Computed values

| Formula | Symmetry | System | Functional | Remark | Result | experiment |
|---|---|---|---|---|---|---|
| gamma-CuBr | F-43m | - | HSE06+D3 | - | formation energy -0.39 eV per atom | formation enthalpy -25.1 kcal/mol (sphalerite, 298 K) |
| diplatinum silicide (Pt2Si) | Fm-3m, No. 225 | - | DFT-r2SCAN | - | average DOS within approximately ±0.2 eV of the Fermi level 0.562 states/eV per atom; average band velocity magnitude at EF 5.289 10⁵ m/s | - |
| barium pyroborate (Ba2B2O5) | P2_1/c, No. 14 | - | DFT-r2SCAN | - | ΔE_hull 11 meV/atom; cohesive energy 6.37 eV per atom; mass density 4.43 g/cm3 | - |
| PdSe | P42/m | at 300 K | DFT-r2SCAN | - | 50% thermal conductivity accumulation frequency at 100 nm grain size 52 cm⁻¹; 90% thermal conductivity accumulation frequency at 100 nm grain size 129 cm⁻¹ | - |
| Y3Rh9Si2Sb3 | P-62m | - | DFT-r2SCAN | - | CIE L* 77; a* 0.00; CIELAB b* 4; chroma in the CIE L*a*b* colour space 4 | - |
| Ce2O9Th3 | I-4m2, No. 119 | - | r²SCAN+U | - | 5f orbital population per Th atom (occupied states) 0.6; DOS-weighted average of E − E_VBM over occupied Th 5f states -3.89 eV; 2p orbital population per O atom (occupied states) 4.7; DOS-weighted average of E − E_VBM over occupied O 2p states -4.18 eV | - |
| CaPuO2I | P21/m | - | DFT-r2SCAN | - | elastic modulus c44 39.7 GPa; elastic modulus c55 17.7 GPa; elastic modulus c66 7.9 GPa; elastic modulus c15 -3.4 GPa; elastic modulus c25 -8.1 GPa; elastic modulus c35 -10.5 GPa | - |
| IrPd3Si4Zr2 | P-4m2, No. 115 | - | PET-OMat-S (machine-learned potential) | - | C44 36.90 GPa; isotropic Poisson ratio (VRH) 0.364; vL (polycrystal) 5.290 km/s; transverse acoustic velocity vT in polycrystalline form 2.443 km/s; Debye temperature from elastic wave velocities 324.6 K | - |
| AgBi2ClSe3 | P2_1/m, No. 11 | small hole polaron | r²SCAN+rVV10 | no self-trapped carrier was found | energy gain of the trapped state over the delocalized state 0.00 eV | - |
| GeHfLi4O6 | C2, No. 5 | - | r²SCAN + spin-orbit coupling | - | valence-band spin splitting 0.00 meV; conduction-band spin splitting Δc 0.00 meV | - |
| WSSe | P-6m2 | -1% biaxial strain in the (0001) plane | GLLB-SC | doubtful | hole eff. mass (directional harmonic avg.) 0.666 mₑ | - |
| amorphous Zr69Al19Hf6Y6 oxide | - | - | r²SCAN with HSE06's shift | a learned potential made the glass | calculated Tauc band gap 5.266 eV; RI at 633 nm 2.092 | - |